According to PET-MAD-S 1.6 (machine-learned potential), MgZn$_{4}$Se$_{2}$Te$_{3}$ in I$\bar{4}$m2, #119 has a volume of the conventional unit cell of 537.9 Å³ and a number of formula units Z of 2.

According to r²SCAN, Cs$_{2}$Rb$_{2}$AuI$_{2}$Br in Cmmm, #65 has a volume of the conventional unit cell of 808.2 Å³, a number of atoms in the cell of 16 and a volume per atom of 50.51 Å³.

At the GGA-PBEsol level, ReGe in P213 shows a volume of the conventional unit cell (8 atoms) of 116.6 Å³.

According to r2SCAN+rVV10, Ag3Te2Cl in P-1 has a volume of the conventional unit cell of 304.1 Å³, a number of formula units Z of 2 and a volume per atom of 25.34 Å³.

At the r2SCAN0 level, cubic Mg$_{2}$Si shows a volume of the conventional unit cell of 251.3 Å³, a number of atoms in the cell of 12 and a volume per atom of 20.94 Å³.

At the GGA-PBEsol level, HfCoNiSi$_{2}$ in I$\bar{4}$m2, #119 shows a volume of the conventional unit cell (10 atoms) of 130.8 Å³.

According to GGA-PBEsol, NbInGa in Cmcm, #63 has a volume of the conventional unit cell of 215.8 Å³ and a number of atoms in the cell of 12.

According to r²SCAN, Na$_{4}$Sc$_{3}$NpSe$_{8}$ in R$\bar{3}$m, #166 has a volume of the conventional unit cell (hexagonal axes, Z = 3) of 1155 Å³ and a volume per atom of 24.07 Å³.

According to GGA-PBEsol, Hg4SSe2Te in I-42m has a volume of the conventional unit cell of 467.4 Å³ and a number of atoms in the cell of 16.

At the LDA level, fcc Ca in Fm$\bar{3}$m, #225 shows a volume of the conventional unit cell of 152.0 Å³ and a number of atoms in the cell of 4.

According to r²SCAN, LiSr$_{2}$IO$_{6}$ in I4/m, #87 has a volume of the conventional unit cell of 248.2 Å³ and a number of formula units Z of 2.

At the N12 level, hexagonal WSi$_{2}$ in P6$_{2}$22, #180 shows a volume of the conventional unit cell (9 atoms) of 120.9 Å³.

At the r2SCAN+D4+SOC level, MgSb2F8 in C2/m shows a volume of the conventional unit cell of 311.0 Å³ and a number of formula units Z of 2.

According to rVV10, CrGa$_{2}$O$_{4}$ in P$\bar{3}$m1, #164 has a volume of the conventional unit cell (Z = 1) of 84.11 Å³ and a volume per atom of 12.02 Å³.

According to r²SCAN, Sc$_{3}$HfTiN$_{5}$ in R3m, #160 has a volume of the conventional unit cell (hexagonal axes) of 329.7 Å³, a number of formula units Z of 3 and a volume per atom of 10.99 Å³.

According to GGA-PBE, Li$_{2}$Mo$_{2}$O$_{5}$(SeO$_{3}$)$_{2}$ in Pmn2$_{1}$, #31 has a volume of the conventional unit cell (204 atoms) of 2815 Å³.

According to r²SCAN, InAlSb2 in R3m has a volume of the conventional unit cell (hexagonal axes) of 387.2 Å³ and a number of formula units Z of 3.

At the vdW-DF3-opt2 level, Sr2BaBN3 in P4/mmm shows a volume of the conventional unit cell of 132.2 Å³ and a number of formula units Z of 1.

According to HSE06, BeMgSi$_{2}$As$_{4}$ in I$\bar{4}$2m, #121 has a volume of the conventional unit cell of 334.3 Å³ and a number of formula units Z of 2.

According to GFN1-xTB (tight binding), GaB$_{5}$N$_{3}$As$_{3}$ in P$\bar{6}$m2, #187 (remark: doubtful: it relaxed to a cell whose proportions differ from the given one's by over 8%) has a volume of the conventional unit cell of 153.5 Å³, a number of formula units Z of 1 and a volume per atom of 12.79 Å³.

At the r²SCAN level, Ca5Ga3 in I4/mcm shows a volume of the conventional unit cell of 932.5 Å³ and a number of atoms in the cell of 32.

At the r2SCAN+U level, wolframite-type ZnMoO$_{4}$ shows a volume of the conventional unit cell of 130.8 Å³, a number of formula units Z of 2 and a volume per atom of 10.90 Å³.

At the SevenNet-0 (machine-learned potential) level, Li2HgGeS3Se in Cc shows a volume of the conventional unit cell (32 atoms) of 743.1 Å³.

According to r2SCANh, α-BiB$_{3}$O$_{6}$ in C2, #5 has a volume of the conventional unit cell of 226.2 Å³, a number of formula units Z of 2 and a volume per atom of 11.31 Å³.

At the GGA-PBEsol level, MgZnCdO$_{3}$ in Cm, #8 shows a volume of the conventional unit cell of 315.3 Å³, a number of atoms in the cell of 24 and a volume per atom of 13.14 Å³.

According to PET-OMat-S+D3(BJ) (machine-learned potential), Zn$_{3}$HgS$_{3}$Se in Pm, #6 has a volume of the conventional unit cell (8 atoms) of 173.7 Å³ and a volume per atom of 21.71 Å³.

According to GGA-PBEsol, Nb3Mo2Ru in Cmmm has a volume of the conventional unit cell of 384.5 Å³, a number of formula units Z of 4 and a volume per atom of 16.02 Å³.

According to GGA-PBE, CaS$_{2}$O$_{7}$ in P2$_{1}$, #4 has a volume of the conventional unit cell of 353.4 Å³, a number of formula units Z of 2 and a volume per atom of 17.67 Å³.

According to GGA-PBEsol, HfTi$_{7}$Si$_{7}$Ge in Pm, #6 has a volume of the conventional unit cell of 239.8 Å³, a number of formula units Z of 1 and a volume per atom of 14.98 Å³.

At the r²SCAN level, LuTl$_{2}$ in I4/mmm, #139 shows a volume of the conventional unit cell (6 atoms) of 159.2 Å³.

At the LDA level, KRb2TlCl6 in R-3 shows a volume of the conventional unit cell (hexagonal axes, 30 atoms) of 888.9 Å³ and a volume per atom of 29.63 Å³.

At the GGA-PBEsol level, Ru$_{2}$AlCu in R$\bar{3}$m, #166 shows a volume of the conventional unit cell (hexagonal axes, 12 atoms) of 158.0 Å³.